- rhombohedral LaYPd4Sn2 (R-3m): r²SCAN principal EFG component V_zz at the La site -8.79 ×10²¹ V/m², La quadrupolar asymmetry parameter η_Q 0.00, La quadrupolar coupling constant C_Q (absolute value) 43.8 MHz, highest La NQR frequency 9.39 MHz, principal EFG component V_zz at the Y site -3.67 ×10²¹ V/m², Y quadrupolar asymmetry parameter η_Q 0.00
- orthorhombic Ba4B11O20F (Cmc21): HSE06+D3 calculated bandgap 6.8 eV
- SrIn3Ga2 (Immm): r²SCAN plasma frequency ω_p 4.68 eV, Fermi velocity v_F (rms) 7.54 ×10⁵ m/s, ρ·λ 18.5 ×10⁻¹⁶ Ω m², ω_p,min 4.21 eV, largest principal plasma frequency 5.02 eV, ρλ product along the best axis 16.6 ×10⁻¹⁶ Ω m²
- cubic copper selenophosphate (Cu3PSe4) (P-43m): PBEsol lowest optical phonon frequency at Γ (imaginary shown as negative) 58.15 cm⁻¹
- trigonal Ba3MnTi2O8 (P-3m1): r²SCAN+U elastic modulus c11 132 GPa, elastic modulus c12 59.1 GPa, elastic modulus c13 47.9 GPa, elastic modulus c33 222 GPa, elastic modulus c44 35.6 GPa, elastic modulus c14 4.9 GPa
- monoclinic Sr2ScPuO6 (P21/c): r²SCAN N_v at 300 K 6e+20 cm^-3, energy separation to the next valence band of the same spin 0.00 eV, energy spacing ΔE between the α- and β-spin valence-band tops 1.06 eV
- hexagonal Mn2V3O8 (P63), double counting: following, bands: pbesol, kelvin: 600: PBEsol+DMFT at 600 K minimum of the magnetic-ion character at the VBM and at the CBM (DMFT, 0 if gapless or if the gap is set by a wide band) 0.00 %
- hexagonal W2Fe3Si (P63/mmc), (10-10) surface plane, film thickness 12.2 Å: r²SCAN (remark: doubtful) E_vac − E_F 4.7 eV
- orthorhombic K2RhS2 (Immm): r²SCAN shifted to the HSE06 gap absorption threshold for vertical transitions at α = 10 μm⁻¹ 1.57 eV
- trigonal Sr2CuZnO2Se2 (P3m1), at 300 kelvin: r²SCAN intragranular κ_lat along the a axis (grain size 100 nm) 3.6 W/m·K, intragrain lattice thermal conductivity along b for a grain size of 100 nm 3.6 W/m·K, c-axis lattice thermal conductivity of a single 100 nm grain 1.2 W/m·K
- NbAgZn2 (P4/mmm): r²SCAN Im ε_inter at ħω = 3 eV 18, Im ε_inter at ħω = 5 eV 9.2
- α-silicon nitride (P31c), P atom occupying a Si lattice site (PSi), 6c site (0.09, 0.83, 0.29), most favorable growth conditions for this defect: r²SCAN with HSE06 band edges (remark: further charges may be stable) defect formation energy at the valence band maximum (q = +1) -1.74 eV, defect formation energy at the valence band maximum (q = 0) 3.02 eV, defect formation energy at the valence band maximum (q = -1) 6.93 eV